Q: What does r²SCAN give for Na₂PdSe₂ (Cmc2₁)?
A: The isochoric heat capacity (50 K) is 45.5 J/(mol K), the isochoric heat capacity (100 K) is 88.5 J/(mol K), the isochoric heat capacity (200 K) is 113.5 J/(mol K), the isochoric heat capacity (298 K) is 119.5 J/(mol K), the isochoric heat capacity (600 K) is 123.5 J/(mol K) and the isochoric heat capacity (1000 K) is 124.0 J/(mol K).

Q: What does r²SCAN give for ZrS₂ (P2₁/m)?
A: The isochoric heat capacity (50 K) is 12.3 J/(mol K), the isochoric heat capacity (100 K) is 35.1 J/(mol K), the isochoric heat capacity (200 K) is 59.4 J/(mol K), the isochoric heat capacity (298 K) is 67.2 J/(mol K), the isochoric heat capacity (600 K) is 72.9 J/(mol K) and the isochoric heat capacity (1000 K) is 74.1 J/(mol K).
In the lab, ZrS2 (P-3m1) shows a heat capacity of 68.8 J/(mol K) (298 K).